{"compound": "rock salt hafnium nitride", "space_group": "Fm-3m", "method": "r²SCAN, for its lowest face", "surface energy [J m-2]": 1.67, "work function Φ [eV]": 2.11, "measured": "work function 3.7 eV"}
{"compound": "Zr6N5", "space_group": "C2/m", "method": "r²SCAN, for its lowest face", "surface energy [J m-2]": 1.56, "work function Φ [eV]": 2.59}